Calculated properties

formula  symmetry  theory  ρλ product along the least favorable axis [×10⁻¹⁶ Ω m²]
Au6Sn2Bi  C2/c  r²SCAN  22.8
LaAgAl  P-62m  r²SCAN  39.6